Simulation summary

At the PBEsol level, YAl [#221] shows a volume of the conventional unit cell of 45.27 Å³ and a number of formula units Z of 1.

According to r2SCAN, zinc-blende SnC [#216] has a unit cell volume (Z = 4) of 128.9 Å³ and a volume per atom of 16.11 Å³.

At the PBEsol level, ScZrGa2Ge2 [#38] shows a volume of the conventional unit cell (12 atoms) of 209.0 Å³.

At the PBEsol level, rock-salt TiN shows a unit cell volume (Z = 4) of 74.32 Å³.

According to HSE06, Cs2AuI [P4/mmm] has a cell volume (4 atoms) of 184.8 Å³ and a volume per atom of 46.20 Å³.

According to PET-OMat-S (machine-learned potential), Mo [I4/mmm] has a volume of the conventional unit cell of 32.29 Å³ and a number of atoms in the cell of 2.

At the r2SCAN level, L12 Pt3Zn [#221] shows a unit cell volume of 59.12 Å³ and a number of formula units Z of 1.

At the r2SCAN level, Ti2Nb2W2HgBi [Cmcm] shows a volume of the unit cell (Z = 4) of 618.6 Å³ and a volume per atom of 19.33 Å³.